Simulation summary

compound & space group & method & result \\
\hline
PbSe & Pm$\bar{3}$m & LDA & conventional cell volume 49.00 Å³; number of atoms in the cell 2 \\
BiLaLuSb & Cm & HSE06 & volume of the unit cell (8 atoms) 258.4 Å³ \\
F$_{4}$SnV & Cmmm & r2SCAN+U & cell volume V (12 atoms) 187.1 Å³; volume per atom 15.59 Å³ \\
AlGaN$_{2}$ & R3m & GGA-PBE & unit cell volume (hexagonal axes) 135.3 Å³; number of formula units Z 3; volume per atom 11.27 Å³ \\